Simulation summary

Task: estimate the HSE06 + SOC result for holes in Ag2Cr2O7 in P-1.
Answer: peak relaxation-time-normalized power factor at room temperature 13 ×10¹⁰ W/(m K² s), peak relaxation-time-normalized power factor at 600 K 16 ×10¹⁰ W/(m K² s) and peak relaxation-time-normalized power factor at 900 K 17 ×10¹⁰ W/(m K² s)

Task: estimate the HSE06 + SOC result for conduction electrons in NaBa4CuO4(CO3)2 in I-42m.
Answer: peak relaxation-time-normalized power factor at room temperature 7.4 ×10¹⁰ W/(m K² s), peak relaxation-time-normalized power factor at 600 K 13 ×10¹⁰ W/(m K² s) and peak relaxation-time-normalized power factor at 900 K 18 ×10¹⁰ W/(m K² s)

Q: What does HSE06 + SOC give for conduction electrons in MgGaAlTe2Se2 in P1?
A: The (PF/τ)_max (300 K, abs(S) ≥ 100 μV/K) is 6.0 ×10¹⁰ W/(m K² s).

Q: What does r²SCAN + SOC give for electrons in Ba3Ga2HfO8 in P-3m1?
A: The (PF/τ)_max (900 K, abs(S) ≥ 100 μV/K) is 12 ×10¹⁰ W/(m K² s).